DFT results

ZnAl5O8 (space group F-43m) by DFT (r2SCAN) -> reflectivity difference ΔR between polarisations at λ = 633 nm 0 points, a* minus b* in the CIE L*a*b* colour space 38.4